Calculated properties

crystal  symmetry  system  theory  result
Ni14ZnSi  I4/mmm  (101) surface  r2SCAN  surface energy per unit area 2.4 J/m^2
Ba2MgGe2O7  P-421m  Al on Ge's site  HSE06  (0/+1) level relative to the valence band maximum 1.06 eV; (0/+1) level's depth below the conduction band minimum 4.45 eV; (-1/0) level relative to the valence band maximum 1.45 eV; (-1/0) level's depth below the conduction band minimum 4.07 eV
Rb2CuAuH6  I4/mmm  -  r2SCAN  Cu quadrupolar coupling magnitude 82.0 MHz; Cu NQR frequency ν_NQR (highest line) 41.0 MHz
NbV2Ga2  C2/m  -  r2SCAN  absorptive part ε_2 of the interband dielectric function averaged from 800 to 2500 nm 41